DFT results

formula & symmetry & system & theory & result & measured \\
\hline
MnP-type SV & - & - & PBEsol+DMFT & electronic specific heat coefficient 7.068 mJ/(mol K²) & - \\
GaLa₂Pt₃ & Fmmm, orthorhombic & - & DFT-r2SCAN & ΔE_hull 41 meV per atom; cohesive energy per atom 5.75 eV/atom; N(E_F) 0.55 per eV per atom; bare electronic specific heat coefficient γ 7.86 mJ/(mol K²); mass per unit volume 11.34 g/cm3; formation energy per atom including spin-orbit coupling -1.102 eV/atom & - \\
Fe₅Ta₆V & Cmmm, orthorhombic & - & DFT-r2SCAN & ΔE_hull 74 meV per atom; cohesive energy per atom 6.34 eV/atom; N(E_F) 0.76 per eV per atom; bare electronic specific heat coefficient γ 21.6 mJ/(mol K²); mass per unit volume 13.45 g/cm3; formation energy per atom including spin-orbit coupling -0.044 eV/atom & - \\
Au₂MgSr₂ & C2/m, monoclinic & - & DFT-r2SCAN & ΔE_hull 23 meV per atom; cohesive energy per atom 3.11 eV/atom; N(E_F) 0.51 per eV per atom; bare electronic specific heat coefficient γ 6.00 mJ/(mol K²); mass per unit volume 6.98 g/cm3; formation energy per atom including spin-orbit coupling -0.693 eV/atom & - \\
Ba2SrAl2As4 & C2/m & - & r2SCAN+rVV10 & entropy of lattice vibrations at 50 K 45.0 J/(mol K); entropy of lattice vibrations at 100 K 126.9 J/(mol K); entropy of lattice vibrations at 200 K 250.2 J/(mol K); entropy of lattice vibrations at 298 K 332.1 J/(mol K); entropy of lattice vibrations at 600 K 484.2 J/(mol K); entropy of lattice vibrations at 1000 K 598.5 J/(mol K) & - \\
FeTa₅ (1 0 1) surface & P4/mmm, tetragonal & 6.0 Å thick & PBEsol+DMFT & electronic specific heat coefficient 18.534 mJ/(mol K²) & - \\
S₄TiV & P3̄m1, trigonal & at the lattice parameters of HfVS₄ & PBEsol+DMFT & electronic specific heat coefficient 34.014 mJ/(mol K²) & - \\
La₃O₆Y & R3̄, rhombohedral & - & r2SCAN, harmonic & r2SCAN first phonon gap ω_top/ω_bottom (no gap = 1) 1.09; DFT-r2SCAN zero point energy 50.0 meV per atom; r2SCAN phonon entropy S_ph(298 K) 242 J/(mol K) & - \\
Ni₂O₆SnZr & R3, rhombohedral & - & r2SCAN+U & constant-volume heat capacity (Cv, 50 K) 20 J/(mol K); constant-volume heat capacity (Cv, 100 K) 71 J/(mol K); constant-volume heat capacity (Cv, 200 K) 152 J/(mol K); constant-volume heat capacity (Cv, 298 K) 193 J/(mol K); constant-volume heat capacity (Cv, 600 K) 232 J/(mol K); constant-volume heat capacity (Cv, 1000 K) 243 J/(mol K) & - \\
La2Sc2Ge2H & I4/mmm & - & DFT-r2SCAN & ΔE_hull 5 meV per atom; cohesive energy per atom 4.57 eV/atom; N(E_F) 0.48 per eV per atom; bare electronic specific heat coefficient γ 7.84 mJ/(mol K²); mass per unit volume 5.50 g/cm3 & - \\
MgY₆Zn & I4/mmm, tetragonal & - & DFT-r2SCAN & ΔE_hull 55 meV per atom; cohesive energy per atom 3.56 eV/atom; N(E_F) 0.89 per eV per atom; bare electronic specific heat coefficient γ 16.88 mJ/(mol K²); mass per unit volume 4.42 g/cm3 & - \\
Co₃Ni₂Pd₂ & C2/m, monoclinic & - & DFT-r2SCAN & ΔE_hull 66 meV per atom; cohesive energy per atom 4.49 eV/atom; N(E_F) 0.81 per eV per atom; bare electronic specific heat coefficient γ 13.37 mJ/(mol K²); mass per unit volume 9.87 g/cm3 & - \\
Mn₂Se₄W & P1, triclinic & - & DFT-r2SCAN & constant-volume heat capacity (Cv, 50 K) 52.5 J/(mol K); constant-volume heat capacity (Cv, 100 K) 113.4 J/(mol K); constant-volume heat capacity (Cv, 200 K) 154.0 J/(mol K); constant-volume heat capacity (Cv, 298 K) 165.2 J/(mol K); constant-volume heat capacity (Cv, 600 K) 172.2 J/(mol K); constant-volume heat capacity (Cv, 1000 K) 173.6 J/(mol K) & - \\
V5Ru4Rh & P4/mmm & - & DFT-r2SCAN & ΔE_hull 45 meV per atom; cohesive energy per atom 5.70 eV/atom; N(E_F) 0.96 per eV per atom; bare electronic specific heat coefficient γ 22.7 mJ/(mol K²); mass per unit volume 9.34 g/cm3 & - \\
SnTi₃ & Cmcm, orthorhombic & - & DFT-r2SCAN & specific heat c at T = 300 K 0.370 J g⁻¹ K⁻¹; electronic specific heat C_el 2.4 J/(mol K) & - \\
Au₂GeSb & R3̄m, rhombohedral & - & DFT-r2SCAN & ΔE_hull 105 meV per atom; cohesive energy per atom 3.25 eV/atom; N(E_F) 0.40 per eV per atom; bare electronic specific heat coefficient γ 3.80 mJ/(mol K²); mass per unit volume 11.57 g/cm3; formation energy per atom including spin-orbit coupling 0.067 eV/atom & - \\
CaAu3Ge2 & C2/m & - & DFT-r2SCAN & ΔE_hull 59 meV per atom; cohesive energy per atom 3.73 eV/atom; N(E_F) 0.32 per eV per atom; bare electronic specific heat coefficient γ 4.50 mJ/(mol K²); mass per unit volume 10.99 g/cm3; formation energy per atom including spin-orbit coupling -0.381 eV/atom & - \\
MoSi & P213 & - & PBEsol+DMFT & electronic specific heat coefficient 3.632 mJ/(mol K²) & - \\
MgPd7Se2 & I4/mmm & - & DFT-r2SCAN & ΔE_hull 68 meV per atom; cohesive energy per atom 3.87 eV/atom; N(E_F) 0.73 per eV per atom; bare electronic specific heat coefficient γ 17.1 mJ/(mol K²); mass per unit volume 9.29 g/cm3 & - \\
Al₅C₃N & P6₃/mmc, hexagonal & - & r2SCAN, harmonic, at constant volume & harmonic heat capacity at 298 K by r2SCAN 145.8 J/(mol K) & - \\
CdTe₂Zn & R3m, rhombohedral & - & r2SCAN+rVV10, harmonic & r2SCAN first phonon gap ω_top/ω_bottom (no gap = 1) 1; DFT-r2SCAN zero point energy 21.0 meV per atom; r2SCAN phonon entropy S_ph(298 K) 179.2 J/(mol K) & - \\
Co₂Ir₂Rh & P4/m, tetragonal & 1/1 SL & PBEsol+DMFT & electronic specific heat coefficient 41.615 mJ/(mol K²) & - \\
AgBS₂ & P2₁, monoclinic & - & DFT-PBEsol & softest optical mode frequency at q = 0 (negative if unstable) 50.47 cm⁻¹; average high-frequency dielectric constant 7.748; mean linear thermal expansivity at 300 K 18.19 ×10⁻⁶ K⁻¹; Grüneisen γ(300 K) 1.238; constant-pressure heat capacity (Cp) at 300 K 82.24 J/(mol K); third-law entropy at 298.15 K 110.84 J/(mol K) & - \\
Cu₄GaLa & Cmmm, orthorhombic & - & DFT-r2SCAN & ΔE_hull 8 meV per atom; cohesive energy per atom 4.00 eV/atom; N(E_F) 0.48 per eV per atom; bare electronic specific heat coefficient γ 6.78 mJ/(mol K²); mass per unit volume 7.95 g/cm3 & - \\
Al₂Ga₅Zn₄ & Immm, orthorhombic & - & DFT-r2SCAN & ΔE_hull 122 meV per atom; cohesive energy per atom 2.36 eV/atom; N(E_F) 0.30 per eV per atom; bare electronic specific heat coefficient γ 7.7 mJ/(mol K²); mass per unit volume 5.97 g/cm3 & - \\
AsBi₂Ca₆P & P2₁/c, monoclinic & - & r2SCAN+rVV10 & constant-volume heat capacity (Cv, 50 K) 97 J/(mol K); constant-volume heat capacity (Cv, 100 K) 173 J/(mol K); constant-volume heat capacity (Cv, 200 K) 224 J/(mol K); constant-volume heat capacity (Cv, 298 K) 237 J/(mol K); constant-volume heat capacity (Cv, 600 K) 246 J/(mol K); constant-volume heat capacity (Cv, 1000 K) 248 J/(mol K) & - \\
GeMnO & Cm, monoclinic & - & DFT-r2SCAN & ΔE_hull 292 meV per atom; cohesive energy per atom 4.30 eV/atom; N(E_F) 0.25 per eV per atom; bare electronic specific heat coefficient γ 1.80 mJ/(mol K²); mass per unit volume 5.14 g/cm3 & - \\
Sm₃Zn₁₁ & Immm, orthorhombic & - & DFT-r2SCAN & ΔE_hull 1 meV per atom; N(E_F) 0.44 per eV per atom; bare electronic specific heat coefficient γ 14.4 mJ/(mol K²); mass per unit volume 7.73 g/cm3 & - \\
Fe₂Pt₂V & C2/m, monoclinic & - & PBEsol+DMFT & electronic specific heat coefficient 50.50 mJ/(mol K²) & - \\
VW2Cr3 & P4/mmm & (110) surface, 8.4 Å film & PBEsol+DMFT & electronic specific heat coefficient 15.954 mJ/(mol K²) & - \\
Ni₆S₂Sn & I4mm, tetragonal & - & DFT-r2SCAN & ΔE_hull 41 meV per atom; cohesive energy per atom 4.38 eV/atom; N(E_F) 0.55 per eV per atom; bare electronic specific heat coefficient γ 11.70 mJ/(mol K²); mass per unit volume 7.56 g/cm3; formation energy per atom including spin-orbit coupling -0.258 eV/atom & Ni6S2Sn (butianite, tetragonal, I4/mmm): density 7.353 g/cm³ (X-ray density) \\
Mn₇Pt & P6̄m2, hexagonal & - & PBEsol+DMFT & electronic specific heat coefficient 33.880 mJ/(mol K²) & - \\